Calculated properties

PdSnTe in Pbca was studied in r2SCAN, where its density of states at the Fermi energy including spin-orbit interaction equals 0.16 per eV per atom. YP7 in P21/c was studied in HSE06+SOC, where its intrinsic Seebeck coefficient at 600 K equals -50 μV/K and its intrinsic Seebeck coefficient at 900 K equals -113 μV/K. CrB6H16 in P-1 was studied in r2SCAN+rVV10, where its shortest B–H bond length equals 1.19 Å and its shortest Cr–H bond length equals 1.82 Å. Within r2SCAN+U, Sr9YV6O26 in Pm is found to have an atomic volume of 15.1 A^3/atom. Within r2SCAN+rVV10, Cu2GeTe2 in C2/c is found to have a reflectivity for light of wavelength 450 nm of 49 %, a reflectivity for light of wavelength 550 nm of 52 %, a reflectivity for light of wavelength 633 nm of 54 % and a reflectivity for light of wavelength 650 nm of 53 %. Y2Zn2Se in R-3m was studied in r2SCAN, where its lightness in the CIE L*a*b* color space equals 69, its color coordinate a* equals 10, its colour coordinate b* equals 8 and its chroma C* equals 13. HoRh(110) [Pm-3m] on FeCo(110) [Pm-3m] was studied in r2SCAN+rVV10, where its work of interfacial separation equals 3.34 J/m^2, its shortest interatomic distance across the interface equals 2.55 Å and its contact potential difference equals -1.34 eV. Within r2SCAN, V3AsO9 in Cc is found to have a C44 of 5.0 GPa, a C55 of 9.9 GPa, a C66 of 9.9 GPa, a C15 of 0.8 GPa, a C25 of 3.7 GPa and a C35 of -0.8 GPa. Within r2SCAN, T2-MgAl2C2 in P-3m1 (remark: without LO-TO splitting) is found to have a highest Γ-point phonon frequency of 659 cm-1. GaAlSbAs in R3m (at 300 K) was studied in r2SCAN+rVV10, where its wavenumber below which vibrational modes carry 50% of the heat current equals 51 cm-1 and its wavenumber below which vibrational modes carry 90% of the heat current equals 96 cm-1. CaCr4C4 in I4/m was studied in r2SCAN+SOC, where its orbital moment per Cr atom (M ∥ c) equals -0.004 Bohr magnetons. Within r2SCAN with HSE06 band edges, Mo on V's site in columbite-type MgV2O6 in Pbcn (remark: further charges may be stable) is found to have a charge-state transition level (+1/0) referenced to the VBM of 2.64 eV and a charge-state transition level (+1/0) under the CBM of 0.92 eV.